First-principles data

| Compound | Symmetry | Functional | S_vib at 50 K [J/(mol K)] | S_vib at 100 K [J/(mol K)] | S_vib at 200 K [J/(mol K)] | S_vib at 298 K [J/(mol K)] | S_vib at 600 K [J/(mol K)] | S_vib at 1000 K [J/(mol K)] |
|---|---|---|---|---|---|---|---|---|
| FeSn2F6 | P-1 | r²SCAN+U+rVV10 | 36.9 | 98.1 | 204.3 | 281.7 | 431.1 | 543.6 |
| Fe3Ni4 | Immm | DFT (r2SCAN) | 9.1 | 48.3 | 132.3 | 193.9 | 310.8 | 398.3 |